Computed values

tetragonal As4Hg2SiSn (I-4, no. 82) | MACE-MPA-0+D3(BJ) (machine-learned potential) | unit cell volume: 417.9 Å³ | number of atoms in the cell: 16
LiMnO(AsO4) (P-1) | r²SCAN+U+rVV10 | unit-cell volume: 163.0 Å³ | number of atoms in the cell: 16
hexagonal MoN2 (P63/mmc, no. 194) | DFT (PBEsol) | volume of the conventional unit cell: 55.87 Å³ | number of atoms in the cell: 6
cubic TaW (Pm-3m, no. 221) | DFT (PBE) | cell volume V: 34.06 Å³ | number of atoms in the cell: 2